DFT results

| formula | space group | theory | result |
|---|---|---|---|
| Hf2CN | P4/mmm | PBEsol | unit cell volume 47.04 Å³; number of formula units Z 1; volume per atom 11.76 Å³ |
| KCuO | I4/mmm | r2SCAN | unit cell volume (Z = 8) 469.2 Å³ |